Simulation summary

r²SCAN with HSE06 band edges run on Ca11Al14O32 (C2), N_O center, 4c site (0.15, 0.55, 0.44) finished: spectral width of the emission at room temperature (h⁺ capture, initial q = -1) = 0.71 eV